Cu2Ga2Te3S [C2], holes by r2SCAN+SOC (remark: The undoped crystal's own electrons and holes change the coefficient by 10 μV/K or more up to 10¹⁸ per cm³ at 900 K, and the second set's often at heavier doping and lower temperature too. Those values hang on the gap, and on giving electrons and holes the same relaxation time. r2SCAN usually makes a gap too narrow. HSE06 gives these bands a gap of 1.36 eV) → maximum power factor divided by relaxation time at room temperature 6.9 ×10¹⁰ W/(m K² s), maximum power factor divided by relaxation time at 600 K 26 ×10¹⁰ W/(m K² s), maximum power factor divided by relaxation time at 900 K 50 ×10¹⁰ W/(m K² s)
MgBe2Se3 [Cc, no. 9], positive charge carriers (holes) by HSE06+SOC → peak thermoelectric power factor per relaxation time at room temperature for a thermopower magnitude of 100 μV/K or more 7.8 ×10¹⁰ W/(m K² s)
La6MgSn2S14 [P3], electrons by r2SCAN+SOC → maximum power factor divided by relaxation time at room temperature 11 ×10¹⁰ W/(m K² s), maximum power factor divided by relaxation time at 600 K 15 ×10¹⁰ W/(m K² s), maximum power factor divided by relaxation time at 900 K 18 ×10¹⁰ W/(m K² s)
ordered Mg0.5Hg0.5S [Cm, no. 8], mobile electrons by HSE06+SOC → maximum power factor divided by relaxation time at room temperature 1.8 ×10¹⁰ W/(m K² s), maximum power factor divided by relaxation time at 600 K 5.0 ×10¹⁰ W/(m K² s), maximum power factor divided by relaxation time at 900 K 9.0 ×10¹⁰ W/(m K² s)
GeS [P4/nmm, no. 129], mobile electrons by HSE06+SOC → peak thermoelectric power factor per relaxation time at room temperature for a thermopower magnitude of 100 μV/K or more 56 ×10¹⁰ W/(m K² s)